Computed values

According to DFT-r2SCAN, PtCuSi (space group Pnma) has a formation enthalpy of -0.4 eV/atom.
According to DFT-r2SCAN, HfZrRh6 (space group P4/mmm) has a formation enthalpy of -0.8 eV/atom.